First-principles data

* NbMoSe4 in Pm: vdW-DF unit cell volume (6 atoms) 145.1 Å³, volume per atom 24.18 Å³
* Sr2MnZnO2Se2 in Cm: PET-OMat-S (machine-learned potential) unit-cell volume (Z = 2) 351.2 Å³, volume per atom 21.95 Å³
* CaGa2Sb2O7 in R32: r²SCAN unit-cell volume (hexagonal axes) 571.0 Å³, number of atoms in the cell 36
* Cr2Tl in I4/mmm: SevenNet-0 (machine-learned potential) unit cell volume 97.22 Å³, number of formula units Z 2, volume per atom 16.20 Å³
* Rb2Na2SeTe in P4mm: r²SCAN volume of the unit cell (6 atoms) 205.5 Å³, volume per atom 34.26 Å³
* Al3BO6 in Pmn21: r²SCAN+U volume of the unit cell 167.2 Å³, number of atoms in the cell 20
* Ti3NbGa2 in P-3m1: r²SCAN conventional cell volume 96.66 Å³, number of atoms in the cell 6, volume per atom 16.11 Å³
* B2 RuAl in Pm-3m: PBE volume of the unit cell (2 atoms) 27.10 Å³, volume per atom 13.55 Å³
* B1 KH: revTPSS cell volume 181.7 Å³, number of formula units Z 4
* Ta7Mn6Si8 in P2/m: PBE unit cell volume (21 atoms) 298.4 Å³
* monoclinic GeP: r²SCAN+D4 unit cell volume 517.0 Å³, number of formula units Z 12, volume per atom 21.54 Å³
* In2Ga2PSb3 in P3m1: optPBE-vdW volume of the unit cell (8 atoms) 250.3 Å³
* Al8GaSi in P1: GAM unit cell volume (10 atoms) 149.0 Å³
* PrCu2Ge2 in I4/mmm: PBE volume of the unit cell (Z = 2) 180.5 Å³, volume per atom 18.05 Å³
* Bi2O2(SO3) in Aem2: r²SCAN volume of the unit cell (Z = 8) 1011 Å³
* La2Rh3Ge in R-3m: HSE06 unit cell volume (hexagonal axes) 339.1 Å³, number of formula units Z 3